formula & space group & case & method & result \\
\hline
MoNb$_{3}$Ta & Cm, no. 8 & - & r2SCAN meta-GGA & CIELAB lightness 81; CIELAB a* 0.00; colour coordinate b* 1; CIELAB chroma 1 \\
SbSe$_{2}$ & C2/m, no. 12 & - & strained cells' stresses (r²SCAN+rVV10) & input longitudinal modulus for the AMSET calculation 47 GPa \\
La2O2Te & P63/mmc & at 600 K & r2SCAN meta-GGA & third-order anharmonic force in classically sampled thermal configurations as a percent of the harmonic force 21; percentage contribution of four-phonon processes to the scattering of heat-carrying phonons 10; percentage of lattice thermal conductivity from wave-like tunnelling 7 \\
B$_{6}$LaRh$_{12}$ & R$\bar{3}$m, no. 166 & - & r2SCAN meta-GGA & abs(C$_{Q}$) for B 0.542 MHz; highest nuclear quadrupole resonance frequency of boron 0.298 MHz \\
K$_{2}$O$_{22}$U$_{7}$ & Pbam, no. 55 & - & r2SCAN meta-GGA & mean atoms-in-molecules (AIM) charge on K 0.91 e; mean atoms-in-molecules (AIM) charge on U 3.03 e; mean atoms-in-molecules (AIM) charge on O -1.05 e \\
Co$_{2}$Ge$_{2}$MgSr & P$\bar{3}$m1, no. 164 & - & r2SCAN meta-GGA & Co–Ge nearest-neighbor distance 2.43 Å; Mg–Co nearest-neighbor distance 2.60 Å; Sr–Ge nearest-neighbor distance 3.25 Å \\
Ca4Cu4SbAs3 & I4mm & at 10 GPa & r2SCAN meta-GGA & lowest zone-center optical phonon frequency (negative if imaginary) 75.31 1/cm \\
BaCaAg3 & Cmcm & - & r2SCAN meta-GGA & zz component of the Ba electric-field-gradient tensor in its principal axis system 0.55 ×10²¹ V/m²; barium electric field gradient (EFG) asymmetry parameter 0.74; abs(C$_{Q}$) for Ba 3.13 MHz; highest nuclear quadrupole resonance frequency of barium 1.70 MHz; zz component of the Ca electric-field-gradient tensor in its principal axis system 0.32 ×10²¹ V/m²; calcium electric field gradient (EFG) asymmetry parameter 0.77 \\
LaLuNi$_{2}$Sn & Cmmm, no. 65 & - & HSE12 & calculated band gap 0.00 eV \\
H$_{6}$IrRb$_{3}$ & Fm$\bar{3}$m, no. 225 & - & r²SCAN shifted to the HSE06 gap + spin-orbit coupling & static refractive index n(0) 1.81; electronic contribution to the dielectric constant 3.26; RI at 589 nm 1.85; Abbe coefficient 29; direct absorption onset at α = 1 μm⁻¹ 4.96 eV; calculated absorption onset energy minus bandgap 0.81 eV \\
O$_{8}$Ta$_{3}$ & Pmma, no. 51 & +1.5% [010] uniaxial strain & r²SCAN+SOC & calculated band gap 0.00 eV \\
Rb3Tl2NpSe6 & C2/m & - & r²SCAN+rVV10 & absolute local spin moment on Np including SOC 2.89 μ_B; total spin mag. moment incl. SO coupling 3.00 μB per formula unit \\
PbS2 & - & (010) film, about 10 Å thick, with Mn for the outermost Pb & N12-SX & magnetic moment per atom 1.11 μB/atom \\
Ba$_{2}$O$_{5}$S & Ibam, no. 72 & - & r2SCAN meta-GGA & mass per unit volume 4.00 g/cc; energy of cohesion 5.03 eV/atom \\
wurtzite AlN & P6$_{3}$mc, no. 186 & point defect V$_{N}$ & r²SCAN with HSE06 band edges & unpaired electron count at charge +3 0.00; unpaired electron count at charge +2 1; unpaired electron count at charge +1 0.00; unpaired electron count at charge 0 1; unpaired electron count at charge -1 0.00; unpaired electron count at charge -2 1 \\
ZrNbSi2As2 & P4mm & - & DFT (PBEsol) & DOS within ~0.2 eV of E$_{F}$ 0.271 states/eV per atom; Hill-averaged shear modulus G$_{H}$ 98.78 GPa; isotropic Young's modulus in the Voigt–Reuss–Hill (VRH) scheme 242.3 GPa; elastic tensor component C$_{11}$ 260.2 GPa; elastic tensor component C$_{12}$ 88.27 GPa; elastic tensor component C$_{13}$ 84.64 GPa \\